Formula  Space group  Method  Result
Au2Cu5Pt2  C2/m  DFT-r2SCAN  reflectivity at 450 nm 55 %; reflectivity at 550 nm 60 %; reflectivity at 633 nm 63 %; reflectivity at 650 nm 64 %
SnTl2I4  Cmmm  r2SCAN with spin–orbit coupling  spin-orbit-induced spin splitting in the valence band 0.00 meV; VB spin-splitting coefficient α 0.00 eV Å; CB spin splitting 0.00 meV; conduction band spin splitting parameter α_c 0.00 eV Å
Al3RuY3Si2  P-62m  anisotropic Eliashberg theory in r2SCAN  T_c (anisotropic Eliashberg, r2SCAN, any SOC correction included) 0.0 K
ZnB2C8N8  P-3m1  r2SCAN+rVV10 shifted to the HSE06 gap  n_o(589 nm) 1.63; refractive index n_c at 589 nm 1.65
Co3Ta2MgSb3  Cc  DFT-r2SCAN  mean atomic volume 17.4 Å³/atom
Ni3Sb  Pm-3m  DFT-r2SCAN  magnetic polarization J 0.092 T; spin polarization of the density of states at the Fermi level 21 %
Tl2ZnSe4  P-42m  DFT-r2SCAN  harmonic mean of the directional hole effective masses 0.156 m_0
Ba2Au3Ge5  Ibam  DFT-r2SCAN  calculated E_g^SOC 0.00 eV